Computed values

## KGdCuO₃ (C2/m, #12), element: Cu
PBEsol+U+V results
mean linear-response U: 9.67 eV
mean linear-response V (metal–ligand): 0.97 eV
d character of the VBM (PBEsol+U+V): 6 %